| Crystal | Space group | Case | Theory | Remark | Result |
|---|---|---|---|---|---|
| C4H12GaNO | P2_1/c, #14 | - | r²SCAN+rVV10 | - | electrons per atom (filled shells, Ga 4p) 1.1; band centre from the valence band top (filled shells, Ga 4p) -3.46 eV; electrons per atom (filled shells, C 2p) 3.4; band centre from the valence band top (filled shells, C 2p) -4.30 eV; electrons per atom (filled shells, O 2p) 4.6; band centre from the valence band top (filled shells, O 2p) -2.64 eV |
| As6Ce2Sr3U | C2/m, #12 | - | r²SCAN+rVV10 | - | largest spin moment within a sphere 1.63 μB |
| AuMg8Pt2 | Immm, #71 | - | r²SCAN | - | electrons per atom (filled shells, Pt 5d) 9.5; band centre from the Fermi level (filled shells, Pt 5d) -3.41 eV; electrons per atom (filled shells, Au 5d) 9.8; band centre from the Fermi level (filled shells, Au 5d) -5.14 eV |
| PdSbSe | P2_13, #198 | - | r²SCAN | - | mean on site force constant (Pd) 125 N/m; mean on site force constant (Sb) 136 N/m; mean on site force constant (Se) 102 N/m |
| La2Cu3ZnAl4 | P-4m2 | - | r²SCAN | - | interband ε2 (3 eV) 11; interband ε2 (5 eV) 9.5 |
| In3Ni2 | P-3m1, #164 | at 300 K | r²SCAN | - | frequency below which heat is carried (50%) 57 cm-1; frequency below which heat is carried (90%) 138 cm-1 |
| tetragonal barium molybdate | - | (001) facet | r²SCAN | on (001), with the saddle 0.02 eV below the gas | barrier to splitting gaseous H2O in the try's functional 0.00 eV |
| AsNiSc | F-43m, #216 | - | HLE17 | doubtful | mean electron effective mass 0.98 electron masses |
| Hf3Al3C5 | P63/mmc | dilute O solute on C's site | r²SCAN | with a chemical potential of -0.57 eV for the replaced atom | heat of solution from its element -3.68 eV |
| La2Cu3GaSn4 | P-4m2 | - | r²SCAN | - | states at the Fermi level per eV per atom of its element (La 5d) 0.28; states at the Fermi level per eV per atom of its element (La 4f) 0.10; states at the Fermi level per eV per atom of its element (Cu 3d) 0.065; states at the Fermi level per eV per atom of its element (Ga 4s) 0.095; states at the Fermi level per eV per atom of its element (Ga 4p) 0.095; states at the Fermi level per eV per atom of its element (Sn 5s) 0.029 |
| lanthanum cobalt manganite (La2CoMnO6) | C2/m, #12 | - | r²SCAN+U | - | formation energy -2.84 eV per atom |
| CSc5 | R-3m, #166 | - | r²SCAN | - | bulk modulus 68 GPa |